HSE06 run on BaF4Mn (space group I4/mcm) finished: computed band gap = 4.76 eV